Simulation summary

| Formula | Symmetry | System | Method | Remark | Surface energy [J/m²] |
|---|---|---|---|---|---|
| CdSe | P63mc | (10-13) surface | r2SCAN+rVV10 | may be polar | 0.84 |